DFT results

With r2SCAN, we obtain for LaMn<sub>4</sub>B<sub>4</sub> (P2/c, monoclinic) an avg. Bader vol. (La) of 19.8 Å^3, an avg. Bader vol. (Mn) of 10.6 Å^3 and an avg. Bader vol. (B) of 10.8 Å^3. Calculations on CrNb2Te2Se4 (P1) with r2SCAN+rVV10 yield an avg. Bader vol. (Cr) of 12.0 Å^3, an avg. Bader vol. (Nb) of 13.9 Å^3, an avg. Bader vol. (Te) of 31.5 Å^3 and an avg. Bader vol. (Se) of 27.3 Å^3. Calculations on Gd<sub>2</sub>(CN<sub>2</sub>)<sub>3</sub> (R-3c, rhombohedral) with r2SCAN yield an avg. Bader vol. (Gd) of 16.0 Å^3, an avg. Bader vol. (C) of 7.1 Å^3 and an avg. Bader vol. (N) of 19.9 Å^3. With r2SCAN+rVV10, we obtain for Li<sub>2</sub>CaUTe<sub>4</sub> (P2/m, monoclinic) an avg. Bader vol. (Li) of 4.3 Å^3, an avg. Bader vol. (Ca) of 14.4 Å^3, an avg. Bader vol. (U) of 22.8 Å^3 and an avg. Bader vol. (Te) of 46.7 Å^3.